DFT results

formula; functional; remark; result
Pnna GeAsSe(001) on Fm-3m HfO2(110); r2SCAN+rVV10 with HSE06 band edges; -; "VBM of the film relative to the substrate 0.23 eV; CBM of the film relative to the substrate -2.93 eV"
P-4m2 AlInP2(112) [zincblende (110)] on I-42d CdSnP2(110), fit 3; r2SCAN+rVV10 with HSE06 band edges; not checked against measurements; "VBM of the film relative to the substrate -0.37 eV; CBM of the film relative to the substrate 0.62 eV"
cubic GaN(110)/BaF2(110) interface; r2SCAN+rVV10 with HSE06 band edges; -; "VBM of the film relative to the substrate 5.02 eV; CBM of the film relative to the substrate -0.811 eV"
BiAlO3(11-20)/SrTiO3(110) interface; r2SCAN+rVV10 with HSE06 band edges; -; VBM of the film relative to the substrate -0.03 eV
AlSb(110)/CaO(100) interface, coincidence cell 2; r2SCAN+rVV10 with HSE06 band edges; -; "VBM of the film relative to the substrate 1.76 eV; CBM of the film relative to the substrate -2.00 eV"
F-43m NbFeSb(110) on I-42d CuInSe2(110); r2SCAN+rVV10 with HSE06 band edges; -; "VBM of the film relative to the substrate 0.658 eV; CBM of the film relative to the substrate 1.17 eV"
Na2S5(110)/AlGaAs2(100) [zincblende (110)] interface, coincidence cell 2; r2SCAN+rVV10 with HSE06 band edges; -; "VBM of the film relative to the substrate -1.07 eV; CBM of the film relative to the substrate -0.0412 eV"
Fd-3m Ge(100) on R-3m LiCoO2(10-14); r2SCAN+rVV10 with HSE06 band edges; -; "VBM of the film relative to the substrate 2.33 eV; CBM of the film relative to the substrate -1.25 eV"
SiC(110) (F-43m)/TiPtGe(110) interface; r2SCAN+rVV10 with HSE06 band edges; -; "VBM of the film relative to the substrate -0.880 eV; CBM of the film relative to the substrate -0.160 eV"
SrZrN2(10-14)/trigonal GeO2(10-11) interface; r2SCAN+rVV10 with HSE06 band edges; -; "VBM of the film relative to the substrate 3.06 eV; CBM of the film relative to the substrate -1.22 eV"
cubic GeTe(111)/GaAs(111)B interface, coincidence cell 3; r2SCAN+rVV10 with HSE06 band edges; -; "VBM of the film relative to the substrate 0.250 eV; CBM of the film relative to the substrate -0.774 eV"
ZnSnSb2(110)/HgCdTe2(112) [zincblende (110)] interface, coincidence cell 4; r2SCAN+rVV10 with HSE06 band edges; not checked against measurements; "VBM of the film relative to the substrate 0.41 eV; CBM of the film relative to the substrate 0.34 eV"